{"compound": "Cs2HgSiTe4", "space_group": "I-42m", "method": "r2SCANh", "unit cell volume (16 atoms) [Å³]": 625.1, "volume per atom [Å³]": 39.07}
{"compound": "TiTa2Nb2N5", "space_group": "R-3m", "method": "vdW-DF-cx", "unit cell volume (hexagonal axes, 30 atoms) [Å³]": 313.3}
{"compound": "Sc2MnCo3", "space_group": "R-3m", "method": "DFT-r2SCAN", "volume of the unit cell (hexagonal axes, 18 atoms) [Å³]": 259.4}
{"compound": "Hf2TaVS4Se4", "space_group": "C2/m", "method": "HSE06+D3(BJ)", "unit cell volume (Z = 2) [Å³]": 504.9}
{"compound": "Sn2STe", "space_group": "P4/mmm", "method": "PET-OMAD-S (machine-learned potential)", "volume of the conventional unit cell [Å³]": 111.0, "number of formula units Z": 1}
{"compound": "antiperovskite Sr3NBi", "method": "r2SCAN+SOC", "unit cell volume (Z = 1) [Å³]": 142.4, "volume per atom [Å³]": 28.48}
{"compound": "Au5Bi", "space_group": "P2/m", "method": "DFT-HSE06", "remark": "doubtful: it relaxed to a cell whose proportions differ from the given one's by over 8%", "volume of the conventional unit cell [Å³]": 116.8, "number of atoms in the cell": 6, "volume per atom [Å³]": 19.46}
{"compound": "Rb2H2Se", "space_group": "C2/c", "method": "SevenNet-l3i5+D3(BJ) (machine-learned potential)", "unit cell volume (20 atoms) [Å³]": 504.7}
{"compound": "zincblende cadmium(II) sulfide", "method": "DFT (LDA)", "cell volume V (8 atoms) [Å³]": 189.2}
{"compound": "MnPt3O6", "space_group": "Cmmm", "method": "DFT-r2SCAN", "remark": "not the ground state", "volume of the conventional unit cell [Å³]": 228.2, "number of formula units Z": 2}
{"compound": "TaPtAl", "space_group": "Imma", "method": "DFT-PBEsol", "unit cell volume (12 atoms) [Å³]": 184.3}
{"compound": "HfZr2N", "space_group": "R-3m", "method": "DFT-PBEsol", "unit cell volume (hexagonal axes, Z = 3) [Å³]": 208.1, "volume per atom [Å³]": 17.34}
{"compound": "Mg4RhCu", "space_group": "P4/mmm", "method": "r2SCAN+SOC", "cell volume V (6 atoms) [Å³]": 102.6}
{"compound": "Ba3CaAg4", "space_group": "P4/mmm", "method": "DFT-r2SCAN", "volume of the conventional unit cell (8 atoms) [Å³]": 252.8}
{"compound": "Ti2PdNi2", "space_group": "P4/mbm", "method": "MACE-MPA-0 (machine-learned potential)", "volume of the conventional unit cell (10 atoms) [Å³]": 138.2, "volume per atom [Å³]": 13.82}
{"compound": "Sc4FeRu3In4", "space_group": "Imm2", "method": "PET-OMat-S (machine-learned potential)", "volume of the unit cell (Z = 2) [Å³]": 439.0}
{"compound": "KInO2", "space_group": "Pna21", "method": "DFT-HSE06", "unit-cell volume [Å³]": 302.9, "number of atoms in the cell": 16, "volume per atom [Å³]": 18.93}
{"compound": "CaSb2", "space_group": "Cmcm", "method": "DFT-r2SCAN", "conventional cell volume [Å³]": 345.3, "number of atoms in the cell": 12}
{"compound": "Hf2TaO2N3", "space_group": "Cmcm", "method": "DFT-HSE06", "unit-cell volume (Z = 4) [Å³]": 430.7, "volume per atom [Å³]": 13.46}
{"compound": "ZrSn3O8", "space_group": "Immm", "method": "DFT-r2SCAN", "volume of the conventional unit cell (24 atoms) [Å³]": 296.8}
{"compound": "Al3P2Sb", "space_group": "P3m1", "method": "DFT-PBE", "unit cell volume (6 atoms) [Å³]": 143.5, "volume per atom [Å³]": 23.92}
{"compound": "Rb2InGaAs2O", "space_group": "Cm", "method": "PET-OMAD-S+D3(BJ) (machine-learned potential)", "volume of the conventional unit cell [Å³]": 335.8, "number of atoms in the cell": 14, "volume per atom [Å³]": 23.99}
{"compound": "LaScTiBiO6", "space_group": "Pm", "method": "DFT-PBEsol", "conventional cell volume [Å³]": 140.6, "number of formula units Z": 1, "volume per atom [Å³]": 14.06}
{"compound": "HfPtCuZn", "space_group": "F-43m", "method": "PET-OMAD-S (machine-learned potential)", "unit cell volume [Å³]": 243.0, "number of formula units Z": 4}